DFT results

According to TPSS, Al6Ni3Rh (Amm2, orthorhombic) (remark: doubtful: it includes the strain energy of another functional's geometry) has a mixing enthalpy with respect to I4/mmm Ni2Al3 and I4/mmm Rh2Al3 of 11.41 meV/atom.
At the r²SCAN level, Mg5Zn2 (C2/c, monoclinic) (remark: elastically unstable) shows a stiffness coefficient c44 of 19.3 GPa, a stiffness coefficient c55 of 27.3 GPa, a stiffness coefficient c66 of 6.4 GPa, a stiffness coefficient c15 of 5.0 GPa, a stiffness coefficient c25 of -3.4 GPa and a stiffness coefficient c35 of 2.0 GPa.
According to r²SCAN+rVV10 with HSE06 band edges, the Cu interstitial (Cu_i) in F7PSn (P1, triclinic) (remark: further charges may be stable) has a FWHM at 300 K of the luminescence from hole capture by a centre of charge -1 of 0.69 eV.
At the r²SCAN+rVV10 level, NbRb3S4 (Pnma, orthorhombic) shows a stiffness coefficient c44 of 8.5 GPa, a stiffness coefficient c55 of 8.7 GPa and a stiffness coefficient c66 of 8.9 GPa.
At the r²SCAN level, the (110) surface of CaSn3 (Pm-3m) (ending in half a plane of Sn over CaSn) shows an outward displacement of the outermost Sn atoms relative to the slab centre of -0.24 Å.
At the r²SCAN+rVV10 level, bismuth thiobromide (Pnma, orthorhombic) shows a principal EFG component V_zz at the Bi site of -20.9 ×10²¹ V/m², an asymmetry parameter η of the Bi EFG tensor of 0.77, a Bi NQCC (absolute value) of 213 MHz, a frequency of the uppermost Bi NQR line of 33.8 MHz, a principal EFG component V_zz at the S site of -3.85 ×10²¹ V/m² and an asymmetry parameter η of the S EFG tensor of 0.34.
At the r²SCAN level, Hf3MnNi12 (P4/mmm, tetragonal) shows a Mn spin moment magnitude (with SOC) of 3.72 μB and a total m_s (with SOC) of 5.46 μB per formula unit.
According to r²SCAN, CuZn2AlS4 (I-4) has a volume of 18.9 A^3/atom.
At the r²SCAN+rVV10 level, melt-quenched amorphous silicon zirconium oxynitride (Si0.88Zr0.12O0.286N1.143) (remark: a learned potential made the glass) shows a mass density (ρ) of 3.309 g/cm^3, an elastic modulus of 205.599 GPa, a mean coordination of the cations of 4.238, an average bond length d_avg of 1.799 Å and a per-atom formation energy of -1.470 eV per atom.
At the r²SCAN with HSE06 band edges level, the H interstitial (H_i) in strontium disulfide (I4/mcm, tetragonal) shows a zero-phonon line for electron capture in charge state 0 of 1.72 eV, a Franck–Condon relaxation energy on electron trapping by the 0 charge state of 0.45 eV, a mean phonon energy E_ph for capture of an electron by the 0 charge state of 30 meV, a lower-bound estimate of the Huang–Rhys parameter S for electron trapping in charge state 0 of 15.1, a classical energy barrier to non-radiative electron capture by the defect in charge state 0 of 0.90 eV and a free-to-bound emission peak (radiative electron capture, initial q = 0) of 1.27 eV.
At the r²SCAN level, AgAlSeTe (Cc, monoclinic) shows a refractive index n for polarisation along θ = 20° from z, φ = 180° from x of 2.593, a refractive index for polarisation parallel to the b-axis of 2.647 and a refractive index n for polarisation along θ = 70° from z, φ = 0° from x of 2.652.
At the r²SCAN level, ordered Mg0.125Zn0.875Se(100) surface (F-43m, cubic) (outermost layer a half layer of Zn, subsurface 4 Se, from the bulk band edges) shows an E_vac − E_CBM of 3.80 eV.
At the r²SCAN level, CaGa5Rh2 (Immm, orthorhombic) shows a principal EFG component V_zz at the Ca site of 2.74 ×10²¹ V/m², an asymmetry parameter η of the Ca EFG tensor of 0.10, a Ca NQCC (absolute value) of 2.70 MHz, a frequency of the uppermost Ca NQR line of 0.578 MHz, a principal EFG component V_zz at the Rh site of -5.83 ×10²¹ V/m² and an asymmetry parameter η of the Rh EFG tensor of 0.57.
According to r²SCAN, FeGa2NiPt4 (P4/mmm, tetragonal) has a volume magnetization μ_0M of 0.27 T and a spin polarization of the density of states at the Fermi level of 35 %.
According to r²SCAN, Al2AuPtZr2 (P-6m2, hexagonal) has a logarithmic derivative of the magnetic moment with respect to volume of -0.92 and a bulk modulus of 139 GPa.
At the r²SCAN level, SrAu2In3 (C2/m) shows a gold 5d occupation number per atom of 9.6, a centroid of the occupied Au 5d PDOS (E_F = 0) of -4.87 eV, an indium 5s occupation number per atom of 1.3, a centroid of the occupied In 5s PDOS (E_F = 0) of -5.30 eV, an indium 5p occupation number per atom of 2.2 and a centroid of the occupied In 5p PDOS (E_F = 0) of -3.05 eV.
At the HSE06 + SOC level, negative charge carriers (e⁻) in GeMgSb2 (I-42d, tetragonal) shows a (S²σ/τ)_max at T = 300 K subject to abs(S) ≥ 100 μV/K of 19 ×10¹⁰ W/(m K² s).
According to HSE, the C–Hf complex (C_N–Hf_Si) in β-trisilicon tetranitride (remark: some electrons of C_N–Hf_Si(-2) may be the host's own) has a (−1/−2) thermodynamic transition level above the valence band edge of 5.37 eV and a (−1/−2) thermodynamic transition level below the conduction band edge of 0.41 eV.
According to r²SCAN, B4Fe3Mg (Cmcm, orthorhombic) has a volume magnetization μ_0M of 0.21 T and a spin polarization of the density of states at the Fermi level of -26 %.
According to r²SCAN+rVV10, C13H18BrNO2S (P-1, triclinic) has a S NQCC (absolute value) of 5.36 MHz, a frequency of the uppermost S NQR line of 2.70 MHz, a principal EFG component V_zz at the Br site of 67.8 ×10²¹ V/m², an asymmetry parameter η of the Br EFG tensor of 0.04, a Br NQCC (absolute value) of 506 MHz and a frequency of the uppermost Br NQR line of 253 MHz.
At the r²SCAN level, AlCa2GaO5 (Ima2, orthorhombic) shows a stiffness coefficient c11 of 242 GPa, a stiffness coefficient c12 of 143 GPa, a stiffness coefficient c13 of 109 GPa, a stiffness coefficient c22 of 249 GPa, a stiffness coefficient c23 of 52.8 GPa and a stiffness coefficient c33 of 264 GPa.
At the DD-RSH-CAM level, S at the As position (S_As) in As2BaGe2 (P42mc, tetragonal) shows a (+1/0) thermodynamic transition level above the valence band edge of 0.63 eV and a (+1/0) thermodynamic transition level below the conduction band edge of 0.01 eV.
According to r²SCAN+rVV10 with HSE06 band edges, N on Te's site in MgZn2Te3 (Cc) (site 4a at 0.37 0.41 0.11, in the growth that favours it most) has a midgap formation energy of 1.25 eV.
According to r²SCAN, ordered Sr0.75Ca0.25Zn (P4/mmm, tetragonal) has a principal EFG component V_zz at the Ca site of 1.34 ×10²¹ V/m², an asymmetry parameter η of the Ca EFG tensor of 0.00, a Ca NQCC (absolute value) of 1.33 MHz and a frequency of the uppermost Ca NQR line of 0.284 MHz.